Rb2Pt(CN)4 [Imma], holes / HSE06 + SOC / S at carrier concentration 1e+18 cm⁻³ and T = 900 K: 701 μV K⁻¹ / S at carrier concentration 1e+19 cm⁻³ and T = 900 K: 503 μV K⁻¹ / S at carrier concentration 1e+20 cm⁻³ and T = 900 K: 303 μV K⁻¹ / S at carrier concentration 1e+21 cm⁻³ and T = 900 K: 88 μV K⁻¹